Computed values

hexagonal NiSi [P63/mmc] | DFT-LDA | unit-cell volume: 58.61 Å³ | number of atoms in the cell: 4 | volume per atom: 14.65 Å³
monoclinic Cs2Li2ThTe4 [C2/m] | r2SCAN+rVV10 | unit-cell volume (18 atoms): 652.1 Å³ | volume per atom: 36.23 Å³
orthorhombic NbSi [Cmcm] | PET-MAD-S 1.6 (machine-learned potential) | unit-cell volume (Z = 4): 121.8 Å³
BaRh2Ga5 [C2/m] | MACE-MPA-0 (machine-learned potential) | unit-cell volume (16 atoms): 322.8 Å³
hexagonal CsScBr3 [P63/mmc] | r2SCAN+rVV10 | unit-cell volume: 642.8 Å³ | number of formula units Z: 4
orthorhombic ordered Zr0.25Ti0.75O2 [Cmmm] | MACE-MPA-0 (machine-learned potential) | unit-cell volume: 271.7 Å³ | number of atoms in the cell: 24
tetragonal CeFeGe3 [I4mm] | HSE06 hybrid DFT | unit-cell volume (Z = 2): 175.1 Å³
hexagonal YZrZn6 [P-6m2] | PET-OMat-S (machine-learned potential) | unit-cell volume: 140.3 Å³ | number of formula units Z: 1 | volume per atom: 17.54 Å³
Hf3As2S3 [P-62m] | MACE-MPA-0 (machine-learned potential) | unit-cell volume: 161.1 Å³ | number of atoms in the cell: 8
tetragonal Ag3GeS4 [I-42m] | r2SCAN+SOC | unit-cell volume: 357.6 Å³ | number of formula units Z: 2
GdVO4 [I41/amd] | r2SCAN meta-GGA | unit-cell volume (Z = 4): 330.0 Å³ | volume per atom: 13.75 Å³
L10 PdNi [P4/mmm] | EAM (force field) | unit-cell volume: 26.27 Å³ | number of formula units Z: 1 | volume per atom: 13.13 Å³
PbZnSe2 [P3m1] | optB88-vdW | unit-cell volume (Z = 1): 124.9 Å³ | volume per atom: 31.23 Å³
monoclinic Li10Co(AsO4)4 [Pm] | r2SCAN+U | unit-cell volume (31 atoms): 337.6 Å³
orthorhombic GdFeO3 | r2SCAN meta-GGA | unit-cell volume: 229.4 Å³ | number of atoms in the cell: 20
tetragonal Cu2ZnO4 [I41/amd] | r2SCAN+D4 | unit-cell volume (28 atoms): 301.1 Å³ | volume per atom: 10.76 Å³
Cu2BrCl [Cm] | DFT-LDA | unit-cell volume: 470.0 Å³ | number of atoms in the cell: 24
cubic PdC2 [Pa-3] | SCAN+rVV10 | unit-cell volume (12 atoms): 121.0 Å³
Cu2GaN2I [I-4m2] | BLYP | unit-cell volume (Z = 2): 182.6 Å³
orthorhombic Zr5Tl [Cmmm] | GGA-PBEsol | unit-cell volume (12 atoms): 264.0 Å³ | volume per atom: 22.00 Å³
YbPdZn [Pnma] | PET-OMat-S (machine-learned potential) (remark: doubtful: it relaxed to a cell whose proportions differ from the given one's by over 8%) | unit-cell volume (12 atoms): 228.7 Å³ | volume per atom: 19.06 Å³
orthorhombic Gd6Co2Sn [Immm] | GGA-PBE | unit-cell volume: 934.9 Å³ | number of atoms in the cell: 36 | volume per atom: 25.97 Å³
MgCd4Te5 [R3m] | r2SCAN meta-GGA | unit-cell volume (hexagonal axes, 30 atoms): 1049 Å³
rhombohedral ordered Cd0.25Zn0.75S [R3m] | MACE-MPA-0 (machine-learned potential) | unit-cell volume (hexagonal axes, 24 atoms): 518.5 Å³ | volume per atom: 21.61 Å³